DFT results

| Crystal | Symmetry | Functional | Undoped conductivity over relaxation time (900 K) [×10¹⁸ per Ω m s] |
|---|---|---|---|
| RhAsS4 | C2/m, #12 | HSE06+SOC | 0.0020 |